First-principles data

PET-OMAD-S (machine-learned potential) run on Rh₃Sn₄ in R-3m finished: unit cell volume (hexagonal axes, 21 atoms) = 414.3 Å³
r2SCAN meta-GGA run on CaMgPd2 in Fm-3m finished: cell volume = 298.1 Å³, number of atoms in the cell = 16
HSE06+D3 run on MgAl₂Se₂S₂ in R-3m finished: unit cell volume (hexagonal axes, 21 atoms) = 442.9 Å³, volume per atom = 21.09 Å³
r2SCAN+rVV10 run on GeTe in Pmc2₁ finished: cell volume = 214.9 Å³, number of atoms in the cell = 8
vdW-DF-cx run on pyrite FeS₂ finished: unit-cell volume = 153.5 Å³, number of atoms in the cell = 12, volume per atom = 12.79 Å³
r2SCAN meta-GGA run on TaMo₃O₈ in R-3 finished: conventional cell volume (hexagonal axes, 36 atoms) = 381.1 Å³
DFT (PBEsol) run on Zn₃SeTe₂ in C222 finished: unit cell volume (Z = 4) = 620.6 Å³
r2SCAN meta-GGA run on ZnIn₂SiN₄ in P2₁ finished: conventional cell volume = 408.3 Å³, number of formula units Z = 4, volume per atom = 12.76 Å³
vdW-DF-cx run on YOCl in R-3m finished: conventional cell volume (hexagonal axes) = 348.8 Å³, number of atoms in the cell = 18
MACE-MPA-0 (machine-learned potential) run on Ga₃Al₂P₄Sb in R3m finished: cell volume (hexagonal axes, 30 atoms) = 668.6 Å³
DFT (PBEsol) run on BaLuCuS3 in Cmcm finished: unit cell volume (24 atoms) = 519.4 Å³
DFT (PBE) run on delta-MoN in P6₃mc finished: unit cell volume = 161.7 Å³, number of atoms in the cell = 16, volume per atom = 10.11 Å³
HSE06 hybrid DFT run on Cs₂B₂ZrO₆ in R-3m finished: unit cell volume (hexagonal axes) = 551.2 Å³, number of formula units Z = 3
DFT (PBEsol) run on LiSb₂ in Cmcm finished: cell volume (Z = 4) = 282.9 Å³, volume per atom = 23.58 Å³
Tersoff (force field) run on Ge in I4/mmm finished: cell volume (8 atoms) = 193.3 Å³, volume per atom = 24.16 Å³
DFT (PBEsol) run on CeScNi₂Bi₂ in P-4m2 finished: unit cell volume (Z = 1) = 128.2 Å³, volume per atom = 21.37 Å³
HSE06+D3 run on Pb₂Sb₂Te₄S in P-3m1 finished: volume of the conventional unit cell (9 atoms) = 266.9 Å³
r2SCAN meta-GGA run on Ti₂TaW₅ in C2/m finished: unit cell volume = 257.8 Å³, number of atoms in the cell = 16
r2SCAN meta-GGA run on HoFeO₃ in Pnma finished: unit cell volume (Z = 4) = 221.4 Å³, volume per atom = 11.07 Å³
Stillinger-Weber (force field) run on Cd4ZnHgTe6 in Pm finished: cell volume (Z = 1) = 395.2 Å³, volume per atom = 32.93 Å³
PET-OMAD-S+D3(BJ) (machine-learned potential) run on RbZnSbCl₆ in P312 finished: unit cell volume (Z = 1) = 258.9 Å³
r2SCAN meta-GGA run on CoFe7 in Fm-3m (remark: doubtful) finished: unit cell volume (32 atoms) = 381.5 Å³
PET-OMat-S (machine-learned potential) run on Ge₂SeTe in R-3m finished: unit cell volume (hexagonal axes) = 298.5 Å³, number of formula units Z = 3
r2SCAN meta-GGA run on Na₄Nb₃SbO₁₂ in R3c finished: volume of the unit cell (hexagonal axes, 120 atoms) = 1416 Å³
r2SCAN meta-GGA run on Sc4RuAu3 in P4/mmm finished: unit-cell volume = 148.4 Å³, number of atoms in the cell = 8
r2SCAN meta-GGA run on ZrVN in P4/nmm finished: cell volume V = 76.44 Å³, number of atoms in the cell = 6
r2SCAN meta-GGA run on wolframite InTaO₄ finished: cell volume = 145.9 Å³, number of formula units Z = 2
DFT (PBEsol) run on GaAl₃As₂P₂ in Pm finished: unit cell volume = 172.7 Å³, number of atoms in the cell = 8
r2SCAN meta-GGA run on Bi23TcTe24Se24 in Cm finished: conventional cell volume = 4899 Å³, number of atoms in the cell = 144, volume per atom = 34.02 Å³
DFT (PBEsol) run on Sr₂RuO₂S₂ in I4/mmm finished: cell volume (Z = 2) = 237.3 Å³
DFT (PBEsol) run on LaGa₂ in P6/mmm finished: cell volume V (3 atoms) = 69.24 Å³
DFT (PBE) run on Na₂MgCl₄ in Pbam finished: volume of the unit cell = 323.0 Å³, number of formula units Z = 2